First-principles data

r²SCAN+rVV10 predicts that Mn2SbI in R-3m has an effective hole mass mh* along the direction of largest mass of 1.34 m_0, an energy separation between the highest and second-highest valence bands at the VBM k-point of 0.00 eV, a closest approach in energy of the next band to the lowest conduction band in the vicinity of the CBM of 0.75 eV and a minimum splitting between the top two valence bands near the VBM of 0.00 eV.
r²SCAN+rVV10 predicts that LaCdAsI2 in R3m has an effective hole mass mh* along the direction of largest mass of 16.22 m_0, an energy separation between the highest and second-highest valence bands at the VBM k-point of 0.00 eV, a closest approach in energy of the next band to the lowest conduction band in the vicinity of the CBM of 0.64 eV, a minimum splitting between the top two valence bands near the VBM of 0.00 eV, a splitting between the spin-up and spin-down conduction band minima of 0.00 eV and an energy separation between the VBM and the opposite-spin valence band edge of 0.00 eV.
r²SCAN+rVV10 predicts that Ag2PtBr6 in R-3 has an effective hole mass mh* along the direction of largest mass of 5.33 m_0, an energy separation between the highest and second-highest valence bands at the VBM k-point of 0.02 eV, a closest approach in energy of the next band to the lowest conduction band in the vicinity of the CBM of 0.18 eV, a minimum splitting between the top two valence bands near the VBM of 0.00 eV, a largest effective mass of either carrier type along any direction of 5.33 m_0 and a greater of the density-of-states masses mde and mdh of 7.95 m_0.
r²SCAN predicts that Pb3V2O8 in R-3m has an effective hole mass mh* along the direction of largest mass of 3.39 m_0, an energy separation between the highest and second-highest valence bands at the VBM k-point of 0.66 eV, a closest approach in energy of the next band to the lowest conduction band in the vicinity of the CBM of 0.00 eV, a minimum splitting between the top two valence bands near the VBM of 0.41 eV and an electron Fermi surface complexity factor of 3.5.